First-principles data

Calculations on Sb replacing Se (Sb(Se)) in Rb2Se2 (P-62m) (4h site at (1/3, 2/3, 0.2), under growth conditions most favorable to the defect) with r2SCAN+rVV10 with HSE06 band edges yield a defect formation energy ΔHD,q (q = +1, EF = EV) of 1.94 eV and a defect formation energy ΔHD,q (q = 0, EF = EV) of 2.62 eV.
Calculations on V on Sn's site in PbSnTe2 (R3m) (in the growth that favours it most) with r2SCAN+rVV10 with HSE06 band edges yield a defect formation energy ΔHD,q (q = +2, EF = EV) of 0.75 eV, a defect formation energy ΔHD,q (q = +1, EF = EV) of 0.45 eV and a defect formation energy ΔHD,q (q = 0, EF = EV) of 0.41 eV.
Calculations on Br on Te's site in RuAsTe (P21/c) (in the growth that favours it most) with r2SCAN with HSE06 band edges (remark: further charges may be stable) yield a defect formation energy ΔHD,q (q = +1, EF = EV) of 0.19 eV and a defect formation energy ΔHD,q (q = 0, EF = EV) of 1.74 eV.
With r2SCAN+rVV10 with HSE06 band edges, we obtain for Pm replacing Tb (Pm(Tb)) in Cs3Tb2DyS6 (C2/m) (at the allowed chemical potentials that minimize its formation energy) a defect formation energy ΔHD,q (q = +2, EF = EV) of 0.47 eV, a defect formation energy ΔHD,q (q = +1, EF = EV) of 0.01 eV and a defect formation energy ΔHD,q (q = 0, EF = EV) of 0.01 eV.
With r2SCAN with HSE06 band edges, we obtain for O replacing N (O(N)) in AlN (Fm-3m) (at the allowed chemical potentials that minimize its formation energy) a defect formation energy ΔHD,q (q = +1, EF = EV) of -2.15 eV and a defect formation energy ΔHD,q (q = -1, EF = EV) of 9.38 eV.
Calculations on a native Tl interstitial (Tl(i)) in TlCd(NO2)3 (R3) (Δμ from equilibrium with the host's decomposition products) with r2SCAN with HSE06 band edges yield a defect formation energy ΔHD,q (q = +1, EF = EV) of 0.93 eV and a defect formation energy ΔHD,q (q = 0, EF = EV) of 3.44 eV.
With r2SCAN with HSE06 band edges, we obtain for Cl on F's site in CaF2 (Pnma) (site 4c at 0.48 0.25 0.84, in the growth that favours it most) (remark: further charges may be stable) a defect formation energy ΔHD,q (q = -2, EF = EV) of 22.14 eV.
With r2SCAN with HSE06 band edges, we obtain for F replacing O (F(O)) in pre-perovskite PbTiO3 (I4/m) (8h position, fractional coordinates 0.26, 0.55, 0, optimal growth conditions for forming this defect) (remark: further charges may be stable) a defect formation energy ΔHD,q (q = +1, EF = EV) of -2.19 eV and a defect formation energy ΔHD,q (q = 0, EF = EV) of 0.74 eV.
With r2SCAN+rVV10 with HSE06 band edges, we obtain for a vacancy on the Al sublattice (V(Al)) in AgAlSiSe4 (I-4) (at the allowed chemical potentials that minimize its formation energy) (remark: further charges may be stable) a defect formation energy ΔHD,q (q = -3, EF = EV) of 5.99 eV.
With r2SCAN+rVV10 with HSE06 band edges, we obtain for a vacancy on the Sb sublattice (V(Sb)) in chalcopyrite MgSnSb2 (at the allowed chemical potentials that minimize its formation energy) a defect formation energy ΔHD,q (q = +1, EF = EV) of 1.69 eV, a defect formation energy ΔHD,q (q = 0, EF = EV) of 1.82 eV and a defect formation energy ΔHD,q (q = -1, EF = EV) of 2.17 eV.
Calculations on Sb on Ga's site in Sr2GaSbO6 (I4/m) (in the growth that favours it most) with r2SCAN with HSE06 band edges (remark: further charges may be stable) yield a defect formation energy ΔHD,q (q = +2, EF = EV) of -4.62 eV, a defect formation energy ΔHD,q (q = +1, EF = EV) of -1.45 eV and a defect formation energy ΔHD,q (q = 0, EF = EV) of 1.78 eV.
Calculations on a native Sb interstitial (Sb(i)) in chalcostibite CuSbS2 (Pnma) (at the allowed chemical potentials that minimize its formation energy) with r2SCAN+rVV10 with HSE06 band edges (remark: further charges may be stable) yield a defect formation energy ΔHD,q (q = +3, EF = EV) of 0.49 eV, a defect formation energy ΔHD,q (q = +2, EF = EV) of 1.89 eV, a defect formation energy ΔHD,q (q = +1, EF = EV) of 1.73 eV, a defect formation energy ΔHD,q (q = 0, EF = EV) of 2.69 eV and a defect formation energy ΔHD,q (q = -1, EF = EV) of 3.58 eV.